crystal, symmetry, system, functional, density of electronic states g(E) within roughly 0.4 eV on either side of the Fermi level [states/eV per atom]
ZrIrRhIn, I-4m2, "Cu substituting for Ir, 1 in 8", optB88-vdW, 0.410
MgZr2In, P4/mmm, -, MVS, 0.801